Al7P4Sb3 (space group R3)
functional: AM05
calculated Eg: 1.23 eV

tetragonal SrSiAs2 (space group I-42d)
functional: PBE0
calculated Eg: 2.08 eV